Calculated properties

r2SCAN+rVV10 predicts that a bilayer with Mo0.5W0.5S2 on top of ZrS2 has an interlayer binding energy per unit area of 15.82 meV/Å^2, an interfacial distance of 3.312 Å and a potential step due to the interface dipole of -0.069 eV.

r2SCAN+rVV10 predicts that Mo0.75W0.25Se2 on WSe2 has an interlayer binding energy per unit area of 17.4 meV/Å^2, an interfacial distance of 3.54 Å and a potential step due to the interface dipole of 0.0367 eV.

r2SCAN+rVV10 predicts that a bilayer with BiTeBr on top of phosphorene (remark: unreliable, as it has next to no gap) has an interlayer binding energy per unit area of 12.84 meV/Å^2 and an interfacial distance of 3.431 Å.

r2SCAN+rVV10 gives a bilayer with ZrNI on top of WSi2N4 an interlayer binding energy per unit area of 17.9 meV/Å^2, an interfacial distance of 3.50 Å and a potential step due to the interface dipole of 0.0760 eV.